Simulation summary

Calculations on GaIrO₄ (I4₁md) with r²SCAN yield an average volume per atom of 10.3 Å³/atom.